Computed values

Q: What does HSE give for Mg₃MoN₄ [Pmn2₁, orthorhombic]?
A: The net magnetic moment is 0.0 μB per atom.